compound	symmetry	method	result
AgPd3S4	P42/m	Boltzmann equation in r²SCAN+rVV10	wave-like tunneling fraction of the lattice thermal conductivity at 300 K from the Boltzmann transport equation with r2SCAN 1.52 %; mean relative spectral width of the phonon modes at 300 K from Boltzmann transport theory at the r²SCAN level 0.60 %
La₆UO₁₂	#148	Boltzmann equation in r²SCAN	wave-like tunneling fraction of the lattice thermal conductivity at 300 K from the Boltzmann transport equation with r2SCAN 9.29 %; ratio of maximum to minimum directional lattice thermal conductivity at 300 K from the Boltzmann transport equation with the r2SCAN functional 1.21; lattice thermal conductivity along the least conductive direction at 300 K (BTE, r2SCAN) 4.14 W/m-K; mean relative spectral width of the phonon modes at 300 K from Boltzmann transport theory at the r²SCAN level 2.36 %; r2SCAN orientationally averaged lattice thermal conductivity κ_lat for 20 nm grains at 300 K 1.86 W/m-K
Ba₃Sc₂O₆	#139	Boltzmann equation in r²SCAN	wave-like tunneling fraction of the lattice thermal conductivity at 300 K from the Boltzmann transport equation with r2SCAN 8.26 %; ratio of maximum to minimum directional lattice thermal conductivity at 300 K from the Boltzmann transport equation with the r2SCAN functional 1.55; lattice thermal conductivity along the least conductive direction at 300 K (BTE, r2SCAN) 3.24 W/m-K; mean relative spectral width of the phonon modes at 300 K from Boltzmann transport theory at the r²SCAN level 2.63 %; κl,avg (300 K, phonon BTE, r2SCAN) 4.43 W/m-K; r2SCAN orientationally averaged lattice thermal conductivity κ_lat for 20 nm grains at 300 K 2.45 W/m-K
Ga₂GeO₅	#141	Boltzmann equation in r²SCAN	wave-like tunneling fraction of the lattice thermal conductivity at 300 K from the Boltzmann transport equation with r2SCAN 16.72 %; ratio of maximum to minimum directional lattice thermal conductivity at 300 K from the Boltzmann transport equation with the r2SCAN functional 2.52; lattice thermal conductivity along the least conductive direction at 300 K (BTE, r2SCAN) 2.20 W/m-K; mean relative spectral width of the phonon modes at 300 K from Boltzmann transport theory at the r²SCAN level 4.50 %; lattice thermal conductivity (κxx + κyy + κzz)/3 at 300 K in r2SCAN 4.42 W/m-K
In₂S₃	#167	Boltzmann equation in r²SCAN	wave-like tunneling fraction of the lattice thermal conductivity at 300 K from the Boltzmann transport equation with r2SCAN 6.08 %; ratio of maximum to minimum directional lattice thermal conductivity at 300 K from the Boltzmann transport equation with the r2SCAN functional 1.27; lattice thermal conductivity along the least conductive direction at 300 K (BTE, r2SCAN) 3.50 W/m-K; mean relative spectral width of the phonon modes at 300 K from Boltzmann transport theory at the r²SCAN level 2.98 %; κl,avg (300 K, phonon BTE, r2SCAN) 3.82 W/m-K
Cu2ZnGeTeSe3	Cm	Boltzmann equation in r²SCAN	wave-like tunneling fraction of the lattice thermal conductivity at 300 K from the Boltzmann transport equation with r2SCAN 1.67 %; mean fractional phonon linewidth ⟨Γ/ω⟩ at T = 300 K from r²SCAN 2.1 %
half-Heusler FeTiTe	-	Boltzmann equation in r²SCAN	wave-like tunneling fraction of the lattice thermal conductivity at 300 K from the Boltzmann transport equation with r2SCAN 0.48 %; ratio of maximum to minimum directional lattice thermal conductivity at 300 K from the Boltzmann transport equation with the r2SCAN functional 1.00; lattice thermal conductivity along the least conductive direction at 300 K (BTE, r2SCAN) 24.16 W/m-K; mean relative spectral width of the phonon modes at 300 K from Boltzmann transport theory at the r²SCAN level 0.42 %; lattice thermal conductivity (κxx + κyy + κzz)/3 at 300 K in r2SCAN 24.2 W/m-K
Pt2SeS	P-4m2	Boltzmann equation in r²SCAN	wave-like tunneling fraction of the lattice thermal conductivity at 300 K from the Boltzmann transport equation with r2SCAN 0.05 %; ratio of maximum to minimum directional lattice thermal conductivity at 300 K from the Boltzmann transport equation with the r2SCAN functional 1.18; lattice thermal conductivity along the least conductive direction at 300 K (BTE, r2SCAN) 43.54 W/m-K; mean fractional phonon linewidth ⟨Γ/ω⟩ at T = 300 K from r²SCAN 0.3 %; κl,avg (300 K, phonon BTE, r2SCAN) 48.88 W/m-K
MgCr2O4	Fd-3m	Boltzmann equation in r²SCAN	wave-like tunneling fraction of the lattice thermal conductivity at 300 K from the Boltzmann transport equation with r2SCAN 1.00 %; mean fractional phonon linewidth ⟨Γ/ω⟩ at T = 300 K from r²SCAN 0.5 %
Sr₃As₄	#43	Boltzmann equation in r²SCAN	wave-like tunneling fraction of the lattice thermal conductivity at 300 K from the Boltzmann transport equation with r2SCAN 9.06 %; ratio of maximum to minimum directional lattice thermal conductivity at 300 K from the Boltzmann transport equation with the r2SCAN functional 1.12; lattice thermal conductivity along the least conductive direction at 300 K (BTE, r2SCAN) 1.55 W/m-K; mean relative spectral width of the phonon modes at 300 K from Boltzmann transport theory at the r²SCAN level 1.72 %; κl,avg (300 K, phonon BTE, r2SCAN) 1.63 W/m-K; r2SCAN orientationally averaged lattice thermal conductivity κ_lat for 50 nm grains at 300 K 1 W/m-K